{"compound": "Pb3Si", "space_group": "P3m1, #156", "method": "RPBE", "unit cell volume (4 atoms) [Å³]": 152.8}
{"compound": "epsilon-Ti2N", "space_group": "P42/mnm", "method": "PBEsol", "unit cell volume (6 atoms) [Å³]": 72.26, "volume per atom [Å³]": 12.04}
{"compound": "NiAs-type CrTe", "method": "vdW-DF-cx", "unit cell volume (4 atoms) [Å³]": 91.45, "volume per atom [Å³]": 22.86}
{"compound": "CdMg5Te6", "space_group": "P3m1", "method": "PBEsol", "unit cell volume (Z = 1) [Å³]": 402.4}
{"compound": "TaAl4", "space_group": "R-3m", "method": "MS1", "unit cell volume (hexagonal axes, Z = 3) [Å³]": 250.5}
{"compound": "ZnAl4HfN6", "space_group": "Cm, #8", "method": "PBEsol", "unit cell volume (Z = 2) [Å³]": 272.4, "volume per atom [Å³]": 11.35}
{"compound": "V2Pt2Se5Te3", "space_group": "P3m1", "method": "rVV10", "unit cell volume [Å³]": 284.9, "number of formula units Z": 1}
{"compound": "YRu2RhB2", "space_group": "Cmmm", "method": "PET-OMat-S (machine-learned potential)", "unit cell volume (Z = 2) [Å³]": 158.9}
{"compound": "GaAl2N2P", "space_group": "P21, #4", "method": "PBEsol+D3", "unit cell volume (12 atoms) [Å³]": 160.5}
{"compound": "Al5P2Sb3", "space_group": "Imm2", "method": "r2SCAN", "unit cell volume [Å³]": 510.6, "number of formula units Z": 2}
{"compound": "SbSeI", "space_group": "Pnma, #62", "method": "r2SCAN", "unit cell volume [Å³]": 432.7, "number of formula units Z": 4, "volume per atom [Å³]": 36.06}
{"compound": "Ag2MgGeTe4", "space_group": "I-4, #82", "method": "HSE06", "unit cell volume [Å³]": 513.5, "number of formula units Z": 2}